Simulation summary

Formula; Space group; Method; Width of the hyperbolic region [eV]; avg. Im ε_inter for λ from 800 to 2500 nm
Ca2RhPd3As4; P-4m2; DFT (r2SCAN); 0.00; 37
Y2Mg2Pd3; #12; DFT (r2SCAN); 0.00; 40
NiCuGa; #8; DFT (r2SCAN); 0.00; 19
CaHfNi2; #123; DFT (r2SCAN); 0.00; 34